Calculated properties

Compound, Space group, Functional, Mixing enthalpy with respect to R3m CdGa4Sb4S and R3m CdGa4Sb4Te [meV atom⁻¹]
Ga8Cd2Sb8TeS, Pm, HSE06, 0.255